DFT results

[r²SCAN] Ta2CrFe (Cmcm): theoretical band gap = 0.00 eV
[HSE06] Mo2KO2Cl6 (C2/m, no. 12): theoretical band gap = 0.00 eV
[HSE06] Sn4SiS6 (Cc): theoretical band gap = 1.93 eV
[optB88-vdW] Bi2Si2O7 (C2/m, no. 12), at 12 gigapascals: theoretical band gap = 2.87 eV
[HSE06] TlBSe3 (Cc): theoretical band gap = 1.56 eV
[LDA] CuTi2ZrN (P4/mmm, no. 123): theoretical band gap = 0.00 eV
[MS-PBEl] CuPt5 (P4/mmm, no. 123): theoretical band gap = 0.00 eV
[HSE06] C2H4N4S (P2_1/c, no. 14): theoretical band gap = 4.47 eV
[HSE06] Sc8Mg48AgLi7O64 (I4/mmm, no. 139): theoretical band gap = 4.65 eV
[HSE06] Li4Cs2Br5Cl (I-42m, no. 121), under +2.4% shear between [100] and [001]: theoretical band gap = 5.88 eV
[HSE06] ilesite (MnSO4·4H2O): theoretical band gap = 5.55 eV
[HISS] AlLuSi2 (P-3m1, no. 164): theoretical band gap = 0.00 eV